DFT results

CaScIrO6 (#163) by r2SCAN => energy above hull 92 meV/atom, cohesive energy 5.44 eV/atom, states at Fermi level 0.45 per eV per atom, unenhanced Sommerfeld coefficient 9.54 mJ/(mol K²), density 5.28 g/cm³, formation energy with spin-orbit coupling -2.091 eV/atom
Mg4Sn5 (#139) by r2SCAN => energy above hull 180 meV/atom, cohesive energy 2.57 eV/atom, states at Fermi level 0.45 per eV per atom, unenhanced Sommerfeld coefficient 9.54 mJ/(mol K²), density 5.27 g/cm³, formation energy with spin-orbit coupling 0.008 eV/atom
MoP2 (#191) by PBEsol+DMFT => electronic heat capacity coefficient γ 5.286 mJ/(mol K²)
Pd2Ni (#139) by PBEsol+DMFT => electronic heat capacity coefficient γ 32.64 mJ/(mol K²)
YCo (#166) by r2SCAN+rVV10, harmonic, at constant volume => harmonic heat capacity at 298 K by r2SCAN 47.2 J/(mol K)
Y3Ni4As4 (#71) by PBEsol+DMFT => electronic heat capacity coefficient γ 12.99 mJ/(mol K²)
MgCd3As8 (#21) by PBEsol => mean linear thermal expansion coefficient at 300 K 7.188 10⁻⁶/K, mean Grüneisen parameter at 300 K 0.573, heat capacity at constant pressure at 300 K 285.1 J/(mol K), entropy at 298.15 K 459.6 J/(mol K)
K3MoSe4 (#217) by PBEsol+DMFT => electronic heat capacity coefficient γ 25.224 mJ/(mol K²)
Hg3BeTe4 (P-43m) by r2SCAN+rVV10 => vibrational entropy (50 K) 96.8 J/(mol K), vibrational entropy (100 K) 186.4 J/(mol K), vibrational entropy (200 K) 302.4 J/(mol K), vibrational entropy (298 K) 376.8 J/(mol K), vibrational entropy (600 K) 512.8 J/(mol K), vibrational entropy (1000 K) 613.6 J/(mol K)
CuIn2Ga8 (#123) by r2SCAN => energy above hull 90 meV/atom, cohesive energy 2.79 eV/atom, states at Fermi level 0.36 per eV per atom, unenhanced Sommerfeld coefficient 9.2 mJ/(mol K²), density 6.62 g/cm³
MgCo6Ge6 (#71) by r2SCAN => energy above hull 52 meV/atom, cohesive energy 4.18 eV/atom, states at Fermi level 0.29 per eV per atom, unenhanced Sommerfeld coefficient 8.8 mJ/(mol K²), density 8.13 g/cm³
V2Al3, (100) film, slab thickness ca. 9 Å, Miller indices {310} referred to the underlying cubic lattice by PBEsol+DMFT => electronic heat capacity coefficient γ 13.725 mJ/(mol K²)
a-SiMgOxNy (Si:Mg = 80:20, O:N = 20:80) by r2SCAN+rVV10 (remark: a learned potential made the glass) => vibrational entropy at 300 K 1.37 k_B per atom, zero-point energy 105 meV/atom
antiperovskite Co3SnC by r2SCAN => energy above hull 148 meV/atom, cohesive energy 4.86 eV/atom, states at Fermi level 0.33 per eV per atom, unenhanced Sommerfeld coefficient 3.90 mJ/(mol K²), density 9.13 g/cm³, formation energy with spin-orbit coupling 0.149 eV/atom
Zr2NbMoN4 (#25) by PBEsol+DMFT => electronic heat capacity coefficient γ 11.664 mJ/(mol K²)
LuNiAs (P63/mmc) by PBEsol+DMFT => electronic heat capacity coefficient γ 2.397 mJ/(mol K²)